First-principles data

Compound	Space group	Theory	Result
Bi4RuCl2	I4/m	r2SCAN+rVV10	EFG tensor eigenvalue Vzz for Ru -4.05 ×10²¹ V/m²; asymmetry parameter of the electric field gradient at Ru 0.00; absolute value of the nuclear quadrupole coupling constant of ruthenium 45.1 MHz; highest-frequency Ru NQR line 13.5 MHz; EFG tensor eigenvalue Vzz for Cl 7.84 ×10²¹ V/m²; asymmetry parameter of the electric field gradient at Cl 0.96
MnNiRuZn	P4mm	r²SCAN	EFG tensor eigenvalue Vzz for Zn -0.38 ×10²¹ V/m²; asymmetry parameter of the electric field gradient at Zn 0.00; absolute value of the nuclear quadrupole coupling constant of zinc 1.13 MHz; highest-frequency Zn NQR line 0.339 MHz
MnFe2AlC	C2/m	r²SCAN	EFG tensor eigenvalue Vzz for Al -0.93 ×10²¹ V/m²; asymmetry parameter of the electric field gradient at Al 0.55; absolute value of the nuclear quadrupole coupling constant of aluminum 3.29 MHz; highest-frequency Al NQR line 0.937 MHz; EFG tensor eigenvalue Vzz for C 0.27 ×10²¹ V/m²; asymmetry parameter of the electric field gradient at C 0.76
NiVKAs2	I-4m2	r²SCAN	EFG tensor eigenvalue Vzz for As 10.5 ×10²¹ V/m²; asymmetry parameter of the electric field gradient at As 0.29; absolute value of the nuclear quadrupole coupling constant of arsenic 79.0 MHz; highest-frequency As NQR line 40.0 MHz
MnV8	I4/mmm	r²SCAN	EFG tensor eigenvalue Vzz for Mn 1.79 ×10²¹ V/m²; asymmetry parameter of the electric field gradient at Mn 0.00; absolute value of the nuclear quadrupole coupling constant of manganese 14.3 MHz; highest-frequency Mn NQR line 4.29 MHz
C17H11ClO2	P2_1	r2SCAN+rVV10	EFG tensor eigenvalue Vzz for Cl 35.5 ×10²¹ V/m²; asymmetry parameter of the electric field gradient at Cl 0.16; absolute value of the nuclear quadrupole coupling constant of chlorine 70.2 MHz; highest-frequency Cl NQR line 35.2 MHz
Ni2Ac2Br	R-3m	r2SCAN+rVV10	EFG tensor eigenvalue Vzz for Br 4.01 ×10²¹ V/m²; asymmetry parameter of the electric field gradient at Br 0.00; absolute value of the nuclear quadrupole coupling constant of bromine 29.9 MHz; highest-frequency Br NQR line 15.0 MHz
Zn4PtLa	Pmma	r²SCAN	EFG tensor eigenvalue Vzz for La 5.22 ×10²¹ V/m²; absolute value of the nuclear quadrupole coupling constant of lanthanum 26.0 MHz; highest-frequency La NQR line 5.50 MHz
PuRb2I6	P-1	r2SCAN+rVV10	EFG tensor eigenvalue Vzz for Rb -1.67 ×10²¹ V/m²; asymmetry parameter of the electric field gradient at Rb 0.18; absolute value of the nuclear quadrupole coupling constant of rubidium 5.39 MHz; highest-frequency Rb NQR line 2.71 MHz
InRh2Ca2	Immm	r²SCAN	EFG tensor eigenvalue Vzz for In 21.7 ×10²¹ V/m²; asymmetry parameter of the electric field gradient at In 0.40; absolute value of the nuclear quadrupole coupling constant of indium 405 MHz; highest-frequency In NQR line 66.5 MHz
CaSnP2O8	P-3	r²SCAN	EFG tensor eigenvalue Vzz for P -3.60 ×10²¹ V/m²; asymmetry parameter of the electric field gradient at P 0.00
Al2VTi2	Amm2	r²SCAN	EFG tensor eigenvalue Vzz for V 0.96 ×10²¹ V/m²; asymmetry parameter of the electric field gradient at V 0.25; absolute value of the nuclear quadrupole coupling constant of vanadium 1.20 MHz; highest-frequency V NQR line 0.256 MHz
ordered PdSn0.25Si0.75	Pm	r²SCAN	EFG tensor eigenvalue Vzz for Sn -9.10 ×10²¹ V/m²; asymmetry parameter of the electric field gradient at Sn 0.12
Sn3Ir2La4Ge2	C2/m	r²SCAN	EFG tensor eigenvalue Vzz for Ge -8.26 ×10²¹ V/m²; asymmetry parameter of the electric field gradient at Ge 0.56; absolute value of the nuclear quadrupole coupling constant of germanium 39.2 MHz; highest-frequency Ge NQR line 6.36 MHz
Cu3NiSr2As4	P-4m2	r²SCAN	EFG tensor eigenvalue Vzz for Sr -0.66 ×10²¹ V/m²; asymmetry parameter of the electric field gradient at Sr 0.75; absolute value of the nuclear quadrupole coupling constant of strontium 4.89 MHz; highest-frequency Sr NQR line 0.777 MHz; EFG tensor eigenvalue Vzz for Ni 0.80 ×10²¹ V/m²; asymmetry parameter of the electric field gradient at Ni 0.00
Cs2CdSnSe4	I-42m	r2SCAN+rVV10	EFG tensor eigenvalue Vzz for Sn -3.96 ×10²¹ V/m²; asymmetry parameter of the electric field gradient at Sn 0.00; EFG tensor eigenvalue Vzz for Se 29.5 ×10²¹ V/m²; asymmetry parameter of the electric field gradient at Se 0.66
Pt3Ba	R-3m	r²SCAN	EFG tensor eigenvalue Vzz for Ba -15.5 ×10²¹ V/m²; asymmetry parameter of the electric field gradient at Ba 0.00; absolute value of the nuclear quadrupole coupling constant of barium 88.2 MHz; highest-frequency Ba NQR line 44.1 MHz
SnCdCu2Te4	I-42m	r2SCAN+rVV10	EFG tensor eigenvalue Vzz for Cu -0.43 ×10²¹ V/m²; asymmetry parameter of the electric field gradient at Cu 0.00; absolute value of the nuclear quadrupole coupling constant of copper 2.30 MHz; highest-frequency Cu NQR line 1.15 MHz; EFG tensor eigenvalue Vzz for Cd -0.72 ×10²¹ V/m²; asymmetry parameter of the electric field gradient at Cd 0.00
Ni7In2GaAs2	C2/m	r²SCAN	EFG tensor eigenvalue Vzz for In 19.9 ×10²¹ V/m²; asymmetry parameter of the electric field gradient at In 0.34; absolute value of the nuclear quadrupole coupling constant of indium 372 MHz; highest-frequency In NQR line 61.4 MHz; EFG tensor eigenvalue Vzz for Ga -1.10 ×10²¹ V/m²; asymmetry parameter of the electric field gradient at Ga 0.01
RaH2SiP4O14	P-1	r²SCAN	EFG tensor eigenvalue Vzz for Si -0.36 ×10²¹ V/m²; asymmetry parameter of the electric field gradient at Si 0.97
Mn4MoV5	P4/mmm	r²SCAN	EFG tensor eigenvalue Vzz for Mo 6.27 ×10²¹ V/m²; asymmetry parameter of the electric field gradient at Mo 0.00; absolute value of the nuclear quadrupole coupling constant of molybdenum 3.33 MHz; highest-frequency Mo NQR line 1.00 MHz
C15H10MnO7	C2/c	r2SCAN+rVV10	EFG tensor eigenvalue Vzz for Mn -1.66 ×10²¹ V/m²; asymmetry parameter of the electric field gradient at Mn 0.58; absolute value of the nuclear quadrupole coupling constant of manganese 13.2 MHz; highest-frequency Mn NQR line 3.75 MHz
SnLiRbTe2	C2/m	r2SCAN+rVV10	EFG tensor eigenvalue Vzz for Rb -1.91 ×10²¹ V/m²; asymmetry parameter of the electric field gradient at Rb 0.55; absolute value of the nuclear quadrupole coupling constant of rubidium 6.18 MHz; highest-frequency Rb NQR line 3.24 MHz; EFG tensor eigenvalue Vzz for Li 0.034 ×10²¹ V/m²; asymmetry parameter of the electric field gradient at Li 0.19
NbIrSr2O6	P2_1/m	r²SCAN	EFG tensor eigenvalue Vzz for Nb 4.59 ×10²¹ V/m²; asymmetry parameter of the electric field gradient at Nb 0.28; absolute value of the nuclear quadrupole coupling constant of niobium 35.5 MHz; highest-frequency Nb NQR line 5.88 MHz
K2MnI4	P21/m	r2SCAN+U+rVV10	EFG tensor eigenvalue Vzz for Mn 1.04 ×10²¹ V/m²; asymmetry parameter of the electric field gradient at Mn 0.06; absolute value of the nuclear quadrupole coupling constant of manganese 8.28 MHz; highest-frequency Mn NQR line 2.48 MHz
Ga4InPd3Sr2	P-4m2	r²SCAN	EFG tensor eigenvalue Vzz for Sr 2.30 ×10²¹ V/m²; asymmetry parameter of the electric field gradient at Sr 0.50; absolute value of the nuclear quadrupole coupling constant of strontium 17.0 MHz; highest-frequency Sr NQR line 2.77 MHz; EFG tensor eigenvalue Vzz for In -5.19 ×10²¹ V/m²; asymmetry parameter of the electric field gradient at In 0.00
TiRb4O4	P-1	r²SCAN	EFG tensor eigenvalue Vzz for Ti 1.90 ×10²¹ V/m²; asymmetry parameter of the electric field gradient at Ti 0.91; absolute value of the nuclear quadrupole coupling constant of titanium 11.4 MHz; highest-frequency Ti NQR line 2.22 MHz
WMoB2	I-4m2	r²SCAN	EFG tensor eigenvalue Vzz for W -4.34 ×10²¹ V/m²; asymmetry parameter of the electric field gradient at W 0.49; EFG tensor eigenvalue Vzz for Mo 0.91 ×10²¹ V/m²; asymmetry parameter of the electric field gradient at Mo 0.75; absolute value of the nuclear quadrupole coupling constant of molybdenum 0.482 MHz; highest-frequency Mo NQR line 0.133 MHz
GaAgSe2	P-4m2	r2SCAN+rVV10	EFG tensor eigenvalue Vzz for Ag -6.62 ×10²¹ V/m²; asymmetry parameter of the electric field gradient at Ag 0.00; EFG tensor eigenvalue Vzz for Ga 1.06 ×10²¹ V/m²; asymmetry parameter of the electric field gradient at Ga 0.00; absolute value of the nuclear quadrupole coupling constant of gallium 4.37 MHz; highest-frequency Ga NQR line 2.18 MHz
AgPt4La2Sb3	P-4m2	r²SCAN	EFG tensor eigenvalue Vzz for Ag 6.10 ×10²¹ V/m²; asymmetry parameter of the electric field gradient at Ag 0.00
PdNiLaP2	P4/nmm	r²SCAN	EFG tensor eigenvalue Vzz for La -1.92 ×10²¹ V/m²; asymmetry parameter of the electric field gradient at La 0.00; absolute value of the nuclear quadrupole coupling constant of lanthanum 9.58 MHz; highest-frequency La NQR line 2.05 MHz; EFG tensor eigenvalue Vzz for Ni -0.46 ×10²¹ V/m²; asymmetry parameter of the electric field gradient at Ni 0.00
SnLu2At2	R-3m	r2SCAN+rVV10	EFG tensor eigenvalue Vzz for At 0.43 ×10²¹ V/m²; asymmetry parameter of the electric field gradient at At 0.00